DFT results

Formula  Symmetry  Functional  Result
Ca4IrO6  R-3c  r²SCAN+rVV10  conventional cell volume (hexagonal axes, 66 atoms) 830.3 Å³
Sn5As6  R-3m  r2SCAN  unit-cell volume (hexagonal axes, Z = 3) 798.6 Å³
trigonal Y2CF2  P-3m1  HSE06  volume of the conventional unit cell (5 atoms) 73.55 Å³
orthorhombic GeSe2  Ibam  PBE+D3  unit cell volume 345.1 Å³; number of atoms in the cell 12; volume per atom 28.76 Å³